Calculated properties

Compound & Symmetry & Functional & Calculated minimum vertical gap between the valence and conduction bands [eV] \\
\hline
monoclinic BiCe2Se6Tl3 & C2/m & HSE & 2.12 \\
monoclinic CdCu2S2Se2Si & C2 & HSE & 1.87 \\